Simulation summary

We ran r²SCAN on AlZn₂RhY₄ (R3̄m) and found that its mean interband ε2 from 800 to 2500 nm is 32. We ran r²SCAN on Rh₄Zr₃ (R3̄) and found that its mean interband ε2 from 800 to 2500 nm is 42. When ordered RhSn₀.₂₅Ge₀.₇₅ (Pm) is calculated with r²SCAN, the mean interband ε2 from 800 to 2500 nm is 14. When Al₄Ir₄Sr₃ (I4̄3m) is calculated with r²SCAN, the mean interband ε2 from 800 to 2500 nm is 37. When Ir₈Ni₂V (C2/m) is calculated with r²SCAN, the mean interband ε2 from 800 to 2500 nm is 108. When PtPd₅Ca₆ (Cmmm) is calculated with r²SCAN, the mean interband ε2 from 800 to 2500 nm is 41. We ran r²SCAN on AmYbO₄ (R3̄m) and found that its mean interband ε2 from 800 to 2500 nm is 7.8. When CuNbGe (Pnma) is calculated with r²SCAN, the mean interband ε2 from 800 to 2500 nm is 39. When ScSnTe (P4/nmm) is calculated with r2SCAN+rVV10, the mean interband ε2 from 800 to 2500 nm is 14. We ran r²SCAN on ordered Pd₃In₀.₇₅Ga₀.₂₅ (P4/mmm) and found that its mean interband ε2 from 800 to 2500 nm is 27. We ran r²SCAN on V4Al3 (I4/mmm) and found that its mean interband ε2 from 800 to 2500 nm is 33. When Au₇Pt₂ (P6̄2m) is calculated with r²SCAN, the mean interband ε2 from 800 to 2500 nm is 32. When AlZrPt₂ (Pnma) is calculated with r²SCAN, the mean interband ε2 from 800 to 2500 nm is 30. We ran r²SCAN on Pd₄TaTi (P4/mmm) and found that its mean interband ε2 from 800 to 2500 nm is 18. We ran r²SCAN on Ti₄C₃N (R3̄m) and found that its mean interband ε2 from 800 to 2500 nm is 19. We ran r²SCAN on Al₂MnHf (Cmcm) and found that its mean interband ε2 from 800 to 2500 nm is 28. When Sc2Pt4GaAl (P-3m1) is calculated with r²SCAN, the mean interband ε2 from 800 to 2500 nm is 34. When Cu₂Pd₈Sb (C2/m) is calculated with r²SCAN, the mean interband ε2 from 800 to 2500 nm is 49. When CuPt₂Fe (R3̄m) is calculated with r²SCAN, the mean interband ε2 from 800 to 2500 nm is 37. We ran r²SCAN on Ti2NiGa2 (P4/mbm) and found that its mean interband ε2 from 800 to 2500 nm is 33. We ran r²SCAN on Au₄Mg₃ (R3̄) and found that its mean interband ε2 from 800 to 2500 nm is 48. When SnZrSc₂C (P4/mmm) is calculated with r²SCAN, the mean interband ε2 from 800 to 2500 nm is 11. When GaTaZr (Fmmm) is calculated with r²SCAN, the mean interband ε2 from 800 to 2500 nm is 33. We ran r²SCAN on GdB2 (P6/mmm) and found that its mean interband ε2 from 800 to 2500 nm is 2.4. We ran r²SCAN on CuRu₆P₄ (P6̄m2) and found that its mean interband ε2 from 800 to 2500 nm is 42. We ran r²SCAN on Ir₂YSi (I4₁/amd) and found that its mean interband ε2 from 800 to 2500 nm is 30. We ran r²SCAN on SnNbY (P4/nmm) and found that its mean interband ε2 from 800 to 2500 nm is 18. When Bi₄Zn₂SrBa (I4mm) is calculated with r2SCAN+rVV10, the mean interband ε2 from 800 to 2500 nm is 7.8. When RhNiLa₂ (P2₁/m) is calculated with r²SCAN, the mean interband ε2 from 800 to 2500 nm is 26. When PtCo (Cmcm) is calculated with r²SCAN, the mean interband ε2 from 800 to 2500 nm is 48. We ran r²SCAN on Pt₉Si₂Sb (P4/mmm) and found that its mean interband ε2 from 800 to 2500 nm is 18. When In4SnTe5 (I4/mmm) is calculated with r2SCAN+rVV10, the mean interband ε2 from 800 to 2500 nm is 17.